Computed values

According to r2SCAN+rVV10, Y6RuTe2 (P-62m) has a σ_abs/V for a small spherical nanoparticle in water at λ = 400–700 nm of 20 μm²/μm³ and a σ_abs/V for a small spherical nanoparticle in water at λ = 700–1350 nm of 6.7 μm²/μm³.
At the r2SCAN+rVV10 level, La2MgSb2 (P4/mbm) shows a σ_abs/V for a small spherical nanoparticle in water at λ = 400–700 nm of 13 μm²/μm³ and a σ_abs/V for a small spherical nanoparticle in water at λ = 700–1350 nm of 3.4 μm²/μm³.
At the DFT-r2SCAN level, trigonal Rh₇Pt₂ (#162) shows a σ_abs/V for a small spherical nanoparticle in water at λ = 400–700 nm of 6.8 μm²/μm³ and a σ_abs/V for a small spherical nanoparticle in water at λ = 700–1350 nm of 1.4 μm²/μm³.
At the DFT-r2SCAN level, Zr4ReZn3 (P4/mmm) shows a σ_abs/V for a small spherical nanoparticle in water at λ = 400–700 nm of 11 μm²/μm³ and a σ_abs/V for a small spherical nanoparticle in water at λ = 700–1350 nm of 4.7 μm²/μm³.
According to DFT-r2SCAN, Zr2GeC MAX phase (P63/mmc) has a σ_abs/V for a small spherical nanoparticle in water at λ = 400–700 nm of 14 μm²/μm³ and a σ_abs/V for a small spherical nanoparticle in water at λ = 700–1350 nm of 6.3 μm²/μm³.
At the r2SCAN+rVV10 level, monoclinic La₆BiSe₅ (#12) shows a σ_abs/V for a small spherical nanoparticle in water at λ = 400–700 nm of 18 μm²/μm³ and a σ_abs/V for a small spherical nanoparticle in water at λ = 700–1350 nm of 25 μm²/μm³.
According to DFT-r2SCAN, Rh4Ir4Pt5 (I4/m) has a σ_abs/V for a small spherical nanoparticle in water at λ = 400–700 nm of 7.4 μm²/μm³ and a σ_abs/V for a small spherical nanoparticle in water at λ = 700–1350 nm of 1.5 μm²/μm³.
At the DFT-r2SCAN level, tetragonal Y₄Ru₃Zn (#123) shows a σ_abs/V for a small spherical nanoparticle in water at λ = 400–700 nm of 19 μm²/μm³ and a σ_abs/V for a small spherical nanoparticle in water at λ = 700–1350 nm of 6.4 μm²/μm³.
At the DFT-r2SCAN level, cubic HfFe (#221) shows a σ_abs/V for a small spherical nanoparticle in water at λ = 400–700 nm of 9.7 μm²/μm³ and a σ_abs/V for a small spherical nanoparticle in water at λ = 700–1350 nm of 5.0 μm²/μm³.
According to DFT-r2SCAN, tetragonal Zr₄AlSi (#97) has a σ_abs/V for a small spherical nanoparticle in water at λ = 400–700 nm of 16 μm²/μm³ and a σ_abs/V for a small spherical nanoparticle in water at λ = 700–1350 nm of 5.8 μm²/μm³.
At the DFT-r2SCAN level, rhombohedral Ti₃Ta₃Pt₂ (#155) shows a σ_abs/V for a small spherical nanoparticle in water at λ = 400–700 nm of 12 μm²/μm³ and a σ_abs/V for a small spherical nanoparticle in water at λ = 700–1350 nm of 2.8 μm²/μm³.
According to DFT-r2SCAN, tetragonal Ni₄AuZn₅ (#123) has a σ_abs/V for a small spherical nanoparticle in water at λ = 400–700 nm of 23 μm²/μm³ and a σ_abs/V for a small spherical nanoparticle in water at λ = 700–1350 nm of 4.9 μm²/μm³.
According to DFT-r2SCAN, tetragonal YTaFe (#129) has a σ_abs/V for a small spherical nanoparticle in water at λ = 400–700 nm of 12 μm²/μm³ and a σ_abs/V for a small spherical nanoparticle in water at λ = 700–1350 nm of 5.0 μm²/μm³.
At the r2SCAN+rVV10 level, tetragonal RbLiSnSb₂ (#119) shows a σ_abs/V for a small spherical nanoparticle in water at λ = 400–700 nm of 6.1 μm²/μm³ and a σ_abs/V for a small spherical nanoparticle in water at λ = 700–1350 nm of 2.2 μm²/μm³.
According to DFT-r2SCAN, trigonal PtSbSe (#156) has a σ_abs/V for a small spherical nanoparticle in water at λ = 400–700 nm of 12 μm²/μm³ and a σ_abs/V for a small spherical nanoparticle in water at λ = 700–1350 nm of 4.7 μm²/μm³.
According to DFT-r2SCAN, tetragonal Ti₄TaRh₅ (#123) has a σ_abs/V for a small spherical nanoparticle in water at λ = 400–700 nm of 11 μm²/μm³ and a σ_abs/V for a small spherical nanoparticle in water at λ = 700–1350 nm of 4.6 μm²/μm³.